Calculated properties

Calculations on BaOPb3Sb2 (space group I4mm, no. 107) with DFT-r2SCAN yield a cell volume (14 atoms) of 424.8 Å³.
Calculations on Ni2Si3P (space group Pn-3m) with DFT-r2SCAN yield a unit cell volume of 159.0 Å³ and a number of formula units Z of 2.
With DFT-PBEsol, we obtain for GaMg3Pd4 (space group Im-3m, no. 229) a unit cell volume (16 atoms) of 241.0 Å³ and a volume per atom of 15.06 Å³.
With DFT-r2SCAN, we obtain for Ca3Ni2Sn4 (space group C2/m, no. 12) a volume of the unit cell (18 atoms) of 428.4 Å³.
With DFT-r2SCAN, we obtain for B4Fe2W (space group Immm, no. 71) a volume of the unit cell of 117.0 Å³, a number of formula units Z of 2 and a volume per atom of 8.360 Å³.
Calculations on VZn3 (space group Pm-3m, no. 221) with SevenNet-0 (machine-learned potential) yield a unit cell volume (4 atoms) of 56.33 Å³.
Calculations on F8InLi5 (space group I-4m2, no. 119) with DFT-HSE06 yield a unit cell volume of 267.6 Å³ and a number of atoms in the cell of 28.
With SevenNet-0 (machine-learned potential), we obtain for IrPt4 (space group I4/m) a unit cell volume (10 atoms) of 155.3 Å³ and a volume per atom of 15.53 Å³.
Calculations on Hg5SeTe4 (space group I-4m2) with DFT-PBEsol yield a volume of the conventional unit cell of 666.4 Å³, a number of formula units Z of 2 and a volume per atom of 33.32 Å³.
With WC, we obtain for K2LiSb (space group R3m, no. 160) a volume of the unit cell (hexagonal axes) of 402.0 Å³, a number of atoms in the cell of 12 and a volume per atom of 33.50 Å³.
Calculations on Ta2Ru (space group I4/mmm) with DFT-PBEsol yield a unit cell volume of 97.21 Å³ and a number of formula units Z of 2.
With DFT-r2SCAN, we obtain for B2TaW (space group Amm2, no. 38) a unit cell volume (8 atoms) of 86.08 Å³.
Calculations on SnMoS3Se (space group P3m1) with DFT (LDA) yield a unit cell volume (Z = 1) of 117.7 Å³ and a volume per atom of 19.62 Å³.
With SCAN+rVV10, we obtain for S2Se2SnW (space group R3m, no. 160) a unit-cell volume (hexagonal axes) of 390.6 Å³ and a number of formula units Z of 3.
Calculations on PtSeTe (space group P3m1, no. 156) with PBE+D3(BJ) yield a volume of the conventional unit cell of 65.01 Å³ and a number of atoms in the cell of 3.
With DFT-r2SCAN, we obtain for Al4PtRu (space group R-3m, no. 166) a cell volume V (hexagonal axes, Z = 3) of 303.4 Å³ and a volume per atom of 16.86 Å³.